Calculated properties

Compound	Symmetry	Method	Result
hexagonal BaNiCuSi	P-6m2	r2SCAN	zz component of the Ni electric-field-gradient tensor in its principal axis system 4.58 ×10²¹ V/m²; η of the EFG at Ni 0.00; magnitude of the Ni quadrupole coupling constant 18.0 MHz; maximum nickel nuclear quadrupole resonance (NQR) frequency 8.98 MHz; zz component of the Cu electric-field-gradient tensor in its principal axis system 7.61 ×10²¹ V/m²; η of the EFG at Cu 0.00
hexagonal La$_2$CuAl$_3$	P6$_3$/mmc	r2SCAN	zz component of the La electric-field-gradient tensor in its principal axis system 16.7 ×10²¹ V/m²; η of the EFG at La 0.00; magnitude of the La quadrupole coupling constant 83.2 MHz; maximum lanthanum nuclear quadrupole resonance (NQR) frequency 17.8 MHz; zz component of the Cu electric-field-gradient tensor in its principal axis system 0.39 ×10²¹ V/m²; η of the EFG at Cu 0.00